Computed values

formula  symmetry  theory  gravimetric heat capacity at constant volume (298 K) [kJ/(kg K)]
AgCdCuS$_4$Si  No. 82  r2SCAN meta-GGA  0.403
BGeLiO$_4$  No. 82  r2SCAN meta-GGA  0.687
Mg$_3$S$_2$Se  No. 9  r2SCAN meta-GGA  0.616
Ba2Cu3O5  Cmmm  r2SCAN meta-GGA  0.393
NaPb2AcSe4  I4/mmm, no. 139  r2SCAN+rVV10  0.199
LiO$_3$  No. 44  r2SCAN meta-GGA  1.35
calcite-type BCrO$_3$  -  r2SCAN+U  0.659
perovskite CaCsH$_3$  -  r2SCAN meta-GGA  0.459
C5H9N2NaO6  P-1  r2SCAN+rVV10  1.23
Li$_2$Sn(OH)$_6$·2H$_2$O  No. 14  r2SCAN+rVV10  0.946
calcite-type AlBO3  R-3c  r2SCAN meta-GGA  0.803
FeNiSb$_2$Zr$_2$  No. 122  r2SCAN meta-GGA  0.258
GdKO$_3$Pd  No. 12  r2SCAN meta-GGA  0.361
Cd$_3$Cl$_3$P  No. 164  r2SCAN+rVV10  0.347
Pb2(C2O4)Cl2  C2/m  r2SCAN meta-GGA  0.318
La$_2$O$_5$Si  No. 14  r2SCAN meta-GGA  0.388
P$_4$SiSr$_4$  No. 137  r2SCAN+rVV10  0.411